- MgCu$_5$Au$_7$ (Imm2): DFT-r2SCAN number of 3d electrons per copper atom in filled states 9.8, band center ε_3d − E$_F$ of occupied Cu states -2.66 eV, number of 5d electrons per gold atom in filled states 9.8, band center ε_5d − E$_F$ of occupied Au states -4.61 eV
- CsBaTaS4 (P21/m): r²SCAN+rVV10 number of 5p electrons per cesium atom in filled states 6.0, mean energy of the filled cesium 5p states measured from the valence band edge -7.13 eV, number of 5p electrons per barium atom in filled states 6.0, mean energy of the filled barium 5p states measured from the valence band edge -11.79 eV, number of 5d electrons per tantalum atom in filled states 3.7, number of 3p electrons per sulfur atom in filled states 4.8
- CaPd$_4$Ag$_2$ (I4/mmm): DFT-r2SCAN number of 4d electrons per palladium atom in filled states 9.6, band center ε_4d − E$_F$ of occupied Pd states -2.09 eV, number of 4d electrons per silver atom in filled states 9.8, band center ε_4d − E$_F$ of occupied Ag states -4.45 eV
- Li$_3$RuO$_4$ (P2/c): DFT-r2SCAN number of 4d electrons per ruthenium atom in filled states 5.6, mean energy of the filled ruthenium 4d states measured from the valence band edge -4.17 eV, number of 2p electrons per oxygen atom in filled states 5.0, mean energy of the filled oxygen 2p states measured from the valence band edge -2.99 eV
- Sc$_4$Mg$_3$Fe (P4/mmm): DFT-r2SCAN number of 3d electrons per scandium atom in filled states 2.0, band center ε_3d − E$_F$ of occupied Sc states -1.13 eV, number of 3d electrons per iron atom in filled states 6.9, band center ε_3d − E$_F$ of occupied Fe states -1.80 eV
- SrInUBr$_6$ (P$\bar{3}$1c): r²SCAN+U number of 4p electrons per bromine atom in filled states 5.5, mean energy of the filled bromine 4p states measured from the valence band edge -3.32 eV
- CuVO$_4$ (Imma): r²SCAN+rVV10 number of 3d electrons per copper atom in filled states 9.0, mean energy of the filled copper 3d states measured from the valence band edge -3.00 eV, number of 3d electrons per vanadium atom in filled states 2.9, mean energy of the filled vanadium 3d states measured from the valence band edge -3.79 eV, number of 2p electrons per oxygen atom in filled states 4.8, mean energy of the filled oxygen 2p states measured from the valence band edge -3.19 eV
- VCr$_2$PtN (P4/mmm): DFT-r2SCAN number of 2p electrons per nitrogen atom in filled states 4.2, band center ε_2p − E$_F$ of occupied N states -6.18 eV
- La$_2$PdPtSb$_2$ (P3m1): r²SCAN+rVV10 number of 5d electrons per platinum atom in filled states 9.1, band center ε_5d − E$_F$ of occupied Pt states -3.66 eV, number of 5s electrons per antimony atom in filled states 1.5, band center ε_5s − E$_F$ of occupied Sb states -10.19 eV, number of 5p electrons per antimony atom in filled states 3.6, band center ε_5p − E$_F$ of occupied Sb states -3.27 eV
- HfCoB$_3$ (Cmcm): DFT-r2SCAN number of 5d electrons per hafnium atom in filled states 3.1, band center ε_5d − E$_F$ of occupied Hf states -4.38 eV, number of 3d electrons per cobalt atom in filled states 7.8, band center ε_3d − E$_F$ of occupied Co states -2.09 eV, number of 2p electrons per boron atom in filled states 2.5, band center ε_2p − E$_F$ of occupied B states -5.03 eV
- CsGaGeSe3 (Cmcm): r²SCAN+rVV10 number of 5p electrons per cesium atom in filled states 6.0, mean energy of the filled cesium 5p states measured from the valence band edge -9.18 eV, number of 4s electrons per gallium atom in filled states 1.0, mean energy of the filled gallium 4s states measured from the valence band edge -7.86 eV, number of 4p electrons per gallium atom in filled states 1.7, number of 4s electrons per germanium atom in filled states 1.9
- GaCr$_3$S$_6$ (P3m1): DFT-r2SCAN number of 4s electrons per gallium atom in filled states 1.0, band center ε_4s − E$_F$ of occupied Ga states -8.89 eV, number of 4p electrons per gallium atom in filled states 1.6, number of 3d electrons per chromium atom in filled states 4.7, band center ε_3d − E$_F$ of occupied Cr states -2.60 eV, number of 3p electrons per sulfur atom in filled states 4.6
- Ca8Rh2Pt (Cm): DFT-r2SCAN number of 4d electrons per rhodium atom in filled states 9.1, band center ε_4d − E$_F$ of occupied Rh states -1.78 eV, number of 5d electrons per platinum atom in filled states 9.6, band center ε_5d − E$_F$ of occupied Pt states -3.05 eV
- MgZrAu$_2$ (Fm$\bar{3}$m): DFT-r2SCAN number of 4d electrons per zirconium atom in filled states 3.4, band center ε_4d − E$_F$ of occupied Zr states -2.49 eV, number of 5d electrons per gold atom in filled states 9.6, band center ε_5d − E$_F$ of occupied Au states -5.14 eV
- Zr6Co2In (Immm): DFT-r2SCAN number of 5p electrons per indium atom in filled states 2.6, band center ε_5p − E$_F$ of occupied In states -2.35 eV
- L12 FeNi$_3$: DFT-r2SCAN number of 3d electrons per iron atom in filled states 6.6, band center ε_3d − E$_F$ of occupied Fe states -3.84 eV, number of 3d electrons per nickel atom in filled states 8.8, band center ε_3d − E$_F$ of occupied Ni states -2.52 eV
- Tm2GeI2 (R-3m): r²SCAN+rVV10 number of 5d electrons per thulium atom in filled states 1.9, number of 4s electrons per germanium atom in filled states 1.3, mean energy of the filled germanium 4s states measured from the valence band edge -7.83 eV, number of 4p electrons per germanium atom in filled states 3.4, mean energy of the filled germanium 4p states measured from the valence band edge -1.32 eV, number of 5p electrons per iodine atom in filled states 5.2
- C4H9NO4S (Pc): r²SCAN+rVV10 number of 2p electrons per carbon atom in filled states 2.4, mean energy of the filled carbon 2p states measured from the valence band edge -5.78 eV, number of 1s electrons per hydrogen atom in filled states 0.5, mean energy of the filled hydrogen 1s states measured from the valence band edge -6.68 eV, number of 2p electrons per oxygen atom in filled states 4.7, mean energy of the filled oxygen 2p states measured from the valence band edge -3.69 eV
- C$_6$H$_5$K$_2$NaO$_7$ (P$\bar{1}$): r²SCAN+rVV10 number of 3p electrons per potassium atom in filled states 6.0, mean energy of the filled potassium 3p states measured from the valence band edge -11.59 eV, number of 1s electrons per hydrogen atom in filled states 0.6, mean energy of the filled hydrogen 1s states measured from the valence band edge -5.17 eV, number of 2p electrons per carbon atom in filled states 2.3, mean energy of the filled carbon 2p states measured from the valence band edge -5.22 eV
- Cr$_4$Al$_3$ (I4/mmm): DFT-r2SCAN number of 3d electrons per chromium atom in filled states 5.2, band center ε_3d − E$_F$ of occupied Cr states -2.37 eV, number of 3p electrons per aluminum atom in filled states 2.3, band center ε_3p − E$_F$ of occupied Al states -3.91 eV
- Sc$_6$TeSe$_3$ (P2$_1$/m): DFT-r2SCAN number of 4p electrons per selenium atom in filled states 4.7, band center ε_4p − E$_F$ of occupied Se states -5.11 eV
- Ca$_2$AuGe (P4/mmm): DFT-r2SCAN number of 5d electrons per gold atom in filled states 9.8, band center ε_5d − E$_F$ of occupied Au states -4.43 eV, number of 4s electrons per germanium atom in filled states 1.8, band center ε_4s − E$_F$ of occupied Ge states -7.95 eV, number of 4p electrons per germanium atom in filled states 3.8, band center ε_4p − E$_F$ of occupied Ge states -1.57 eV
- FrTa(PO4)2 (C2/m): DFT-r2SCAN number of 5d electrons per tantalum atom in filled states 2.3, mean energy of the filled tantalum 5d states measured from the valence band edge -4.86 eV, number of 3p electrons per phosphorus atom in filled states 1.1, mean energy of the filled phosphorus 3p states measured from the valence band edge -5.01 eV, number of 2p electrons per oxygen atom in filled states 5.0, mean energy of the filled oxygen 2p states measured from the valence band edge -2.82 eV
- Nb2V2W (Cmcm): DFT-r2SCAN number of 4d electrons per niobium atom in filled states 4.3, band center ε_4d − E$_F$ of occupied Nb states -1.99 eV, number of 3d electrons per vanadium atom in filled states 3.9, band center ε_3d − E$_F$ of occupied V states -1.42 eV, number of 5d electrons per tungsten atom in filled states 5.0, band center ε_5d − E$_F$ of occupied W states -2.09 eV
- rhabdophane-type CePO$_4$: r²SCAN+U number of 5d electrons per cerium atom in filled states 1.0, mean energy of the filled cerium 5d states measured from the valence band edge -5.59 eV, number of 4f electrons per cerium atom in filled states 1.2, mean energy of the filled cerium 4f states measured from the valence band edge -0.27 eV, number of 3p electrons per phosphorus atom in filled states 1.0, mean energy of the filled phosphorus 3p states measured from the valence band edge -7.24 eV
- Zr$_2$NbSi$_2$ (P4/mbm): DFT-r2SCAN number of 4d electrons per zirconium atom in filled states 3.2, band center ε_4d − E$_F$ of occupied Zr states -2.10 eV, number of 4d electrons per niobium atom in filled states 4.3, band center ε_4d − E$_F$ of occupied Nb states -1.59 eV, number of 3p electrons per silicon atom in filled states 2.9, band center ε_3p − E$_F$ of occupied Si states -3.14 eV
- Co$_4$SbAs$_3$ (Pm): DFT-r2SCAN number of 4s electrons per arsenic atom in filled states 1.7, band center ε_4s − E$_F$ of occupied As states -11.83 eV, number of 4p electrons per arsenic atom in filled states 3.6, band center ε_4p − E$_F$ of occupied As states -4.36 eV
- Ca2PtCu3Ga4 (P-4m2): DFT-r2SCAN number of 4p electrons per gallium atom in filled states 2.6, band center ε_4p − E$_F$ of occupied Ga states -2.86 eV
- Ta$_2$MnCoIr$_2$Zn$_2$ (P$\bar{4}$m2): DFT-r2SCAN number of 5d electrons per tantalum atom in filled states 4.2, band center ε_5d − E$_F$ of occupied Ta states -3.22 eV, number of 3d electrons per manganese atom in filled states 5.7, band center ε_3d − E$_F$ of occupied Mn states -3.03 eV, number of 3d electrons per cobalt atom in filled states 7.8, band center ε_3d − E$_F$ of occupied Co states -2.42 eV
- La$_2$AgZn$_3$Ge$_4$ (P$\bar{4}$m2): DFT-r2SCAN number of 5d electrons per lanthanum atom in filled states 2.2, band center ε_5d − E$_F$ of occupied La states -3.13 eV, number of 4f electrons per lanthanum atom in filled states 0.2, band center ε_4f − E$_F$ of occupied La states -1.76 eV, number of 4d electrons per silver atom in filled states 9.7, band center ε_4d − E$_F$ of occupied Ag states -5.58 eV
- Lu$_2$Ge$_2$O$_7$ (P$\bar{1}$): DFT-r2SCAN number of 5d electrons per lutetium atom in filled states 1.1, mean energy of the filled lutetium 5d states measured from the valence band edge -2.90 eV, number of 4f electrons per lutetium atom in filled states 14, mean energy of the filled lutetium 4f states measured from the valence band edge -1.87 eV, number of 4s electrons per germanium atom in filled states 0.5, mean energy of the filled germanium 4s states measured from the valence band edge -7.00 eV
- K2AsHF6 (P1): DFT-r2SCAN number of 3p electrons per potassium atom in filled states 6.0, mean energy of the filled potassium 3p states measured from the valence band edge -10.84 eV, number of 4s electrons per arsenic atom in filled states 1.6, mean energy of the filled arsenic 4s states measured from the valence band edge -6.46 eV, number of 4p electrons per arsenic atom in filled states 1.3, mean energy of the filled arsenic 4p states measured from the valence band edge -4.31 eV